Simulation summary

r²SCAN+rVV10 with HSE06 band edges gives Hf<sub>5</sub>Te<sub>4</sub>(100)/CuAlTe<sub>2</sub>(110) (remark: this method failed a lab check: a barrier's change between two metals on one substrate) an electron barrier height of 1.33 eV and a hole barrier height of 0.784 eV. r²SCAN predicts that P at the Sb position (PSb) (site 2 of 3) in trigonal SbTe (P-3m1) (1/24 substitution) (remark: doubtful: it includes the strain energy of another functional's geometry) has an energy of substitution of 0.89 eV.